Computed values

r2SCAN+rVV10 run on AuPuI6 in P-1 finished: effective mass m_n* for electrons 3° away from [110] = 0.29 mₑ, electron effective mass at 18° from the normal to the ab plane = 1.3 mₑ, effective mass m_n* for electrons 23° away from [11̄1] = 26 mₑ
r2SCAN+rVV10 run on Mn₃GeS₇ in P1 finished: electron effective mass at 6° from the b axis = 0.42 mₑ, effective electron mass at 11° to the c direction = 0.93 mₑ, electron effective mass perpendicular to the bc plane = 30 mₑ
r2SCAN+rVV10 run on C₁₃H₈Br₃NO in P1̄ finished: electron effective mass at 7° from the a axis = 4.0 mₑ, effective electron mass at 10° to the b* axis = 14 mₑ, electron effective mass at 5° from the normal to the ab plane = 40 mₑ
r2SCAN+rVV10 run on C₁₁H₁₇N₃O₃ in Pc finished: electron effective mass along a = 2.8 mₑ, m_e* (⊥ ab) = 33 mₑ
r2SCAN+rVV10 run on BaGeS₃ in P2₁/c finished: electron effective mass m* along a direction tilted 3° from the reciprocal axis a* = 0.47 mₑ, effective electron mass at 3° to the c direction = 1.3 mₑ, electron effective mass along the b axis = 4.1 mₑ
r2SCAN+rVV10 run on MnGe₆Se₈ in R3̄ finished: m_n* parallel to the (001) plane = 1.7 mₑ, effective mass of electrons along the crystallographic c axis = 0.98 mₑ
r2SCAN run on Ba₂BiGaO₆ in R3̄m finished: m_n* parallel to the (001) plane = 0.25 mₑ, effective mass of electrons along the crystallographic c axis = 0.36 mₑ
r2SCAN run on Cu3TaTeSe2S in Cm finished: electron effective mass at 17° from the normal to the ab plane = 0.93 mₑ, electron effective mass along the b axis = 1.1 mₑ, electron effective mass at 17° from the a axis = 1.4 mₑ
r2SCAN+rVV10 run on C₁₄H₉Cl₂N in P1̄ finished: effective mass m_n* for electrons 16° away from [101̄] = 6.4 mₑ, effective electron mass at 14° to the b* axis = 19 mₑ, effective mass m_n* for electrons 15° away from [101] = 21 mₑ
r2SCAN run on CuFe₂Rh₃S₈ in R3m finished: m_n* parallel to the (001) plane = 2.5 mₑ, effective mass of electrons along the crystallographic c axis = 1.5 mₑ
r2SCAN run on Ta2Rh2InSb in I-42d finished: m_n* parallel to the (001) plane = 0.32 mₑ, effective mass of electrons along the crystallographic c axis = 0.71 mₑ
r2SCAN+U+rVV10 run on RbK2TiCl6 in P1 finished: effective electron mass at 3° to the c direction = 13 mₑ, electron effective mass at 4° from the a axis = 29 mₑ
r2SCAN run on CsRb3Zn2Pb2 in Pm finished: electron effective mass at 18° from the a axis = 0.24 mₑ, electron effective mass along the b axis = 0.26 mₑ, electron effective mass at 18° from the normal to the ab plane = 0.35 mₑ
r2SCAN run on BaLa₇Mg₅Nb₃O₂₄ in Cm finished: electron effective mass along the b axis = 1.1 mₑ, effective electron mass at 17° to the c direction = 37 mₑ
r2SCAN+rVV10 run on C13H12Cl3N3Zn in P-1 finished: electron effective mass at 2° from the a axis = 5.4 mₑ
r2SCAN+U+rVV10 run on Rb₂KTiCl₆ in Immm finished: electron effective mass along a = 2.4 mₑ, electron effective mass along the b axis = 3.9 mₑ, effective mass of electrons along the crystallographic c axis = 36 mₑ
r2SCAN run on ThCr2Si2-type TlCo₂Se₂ in I4/mmm finished: m_n* parallel to the (001) plane = 1.6 mₑ, effective mass of electrons along the crystallographic c axis = 0.66 mₑ
r2SCAN run on BiCu₂O₂(AsO₄) in Pnma finished: effective mass of electrons along the crystallographic c axis = 9.7 mₑ, electron effective mass along the b axis = 18 mₑ, electron effective mass along a = 20 mₑ
r2SCAN run on Al8O5(BO4)(BO3)3 in C2/m finished: electron effective mass along a = 0.55 mₑ, electron effective mass along the b axis = 0.58 mₑ, effective mass of electrons along the crystallographic c axis = 0.83 mₑ
r2SCAN+rVV10 run on CsCaPmBr6 in P-31c finished: m_n* parallel to the (001) plane = 7.7 mₑ, effective mass of electrons along the crystallographic c axis = 9.7 mₑ
r2SCAN+rVV10 run on C₂₀H₁₀Cl₂N₂ in C2/c finished: effective mass m_n* for electrons 15° away from [101] = 2.1 mₑ, electron effective mass at 24° from the a axis = 2.3 mₑ
r2SCAN+U run on Rb₄La₃CeO₈ in R3̄m finished: m_n* parallel to the (001) plane = 0.76 mₑ, effective mass of electrons along the crystallographic c axis = 0.66 mₑ
r2SCAN+rVV10 run on Cs₂USe₃ in Cmcm finished: effective mass of electrons along the crystallographic c axis = 3.0 mₑ
r2SCAN+rVV10 run on Cs₂Cd₂Po₂S in C2/m finished: electron effective mass along the b axis = 0.16 mₑ, electron effective mass m* along a direction tilted 6° from the reciprocal axis a* = 0.18 mₑ, effective electron mass at 6° to the c direction = 0.25 mₑ
r2SCAN run on NaInSnF6 in P42nm finished: m_n* parallel to the (001) plane = 1.1 mₑ, effective mass of electrons along the crystallographic c axis = 3.7 mₑ
r2SCAN+U run on Mn₆(PO₄)₄·H₂O in Cc finished: effective mass m_n* for electrons 10° away from [101] = 0.49 mₑ, electron effective mass along the b axis = 0.50 mₑ, effective mass m_n* for electrons 17° away from [101̄] = 0.51 mₑ
r2SCAN+rVV10 run on ordered Ca₃SbAs₀.₅P₀.₅ in P2₁/c finished: electron effective mass along the b axis = 0.75 mₑ, electron effective mass along a = 0.83 mₑ, m_e* (⊥ ab) = 1.3 mₑ
r2SCAN+rVV10 run on PbZrO₃ in R3̄ finished: m_n* parallel to the (001) plane = 0.93 mₑ, effective mass of electrons along the crystallographic c axis = 1.8 mₑ
r2SCAN+rVV10 run on C₉H₁₉AlN₂ in Pmmn finished: electron effective mass along a = 3.0 mₑ, electron effective mass along the b axis = 3.1 mₑ
r2SCAN+U run on MnNb₃O₆ in C2/m finished: electron effective mass at 16° from the a axis = 1.2 mₑ, electron effective mass along the b axis = 3.7 mₑ, electron effective mass at 16° from the normal to the ab plane = 6.6 mₑ
r2SCAN run on MgZrNi2Bi2 in I-42d finished: m_n* parallel to the (001) plane = 0.56 mₑ, effective mass of electrons along the crystallographic c axis = 3.4 mₑ
r2SCAN+rVV10 run on ZrHI₃ in Ima2 finished: effective mass of electrons along the crystallographic c axis = 0.96 mₑ, electron effective mass along a = 3.7 mₑ, electron effective mass along the b axis = 5.7 mₑ